First-principles data

| Formula | Symmetry | Case | Theory | Remark | Result |
|---|---|---|---|---|---|
| Cr2Pd6Pt | No. 69 | - | r²SCAN | - | formation energy from the elements -0.16 eV per atom |
| LaAlO3 | I4/mcm | - | r²SCAN | has imaginary modes | most negative vibrational frequency of the lattice -29 cm^-1; high-frequency edge of the phonon DOS 769 cm^-1 |
| ScNiPd4Pt8 | P-1 | (2-11) surface | r²SCAN | - | WF 5.20 eV |
| PdCuAu14 | No. 123 | - | r²SCAN | - | intensity reflection coefficient at 450 nm 48 %; intensity reflection coefficient at 550 nm 56 %; intensity reflection coefficient at 633 nm 70 %; intensity reflection coefficient at 650 nm 73 % |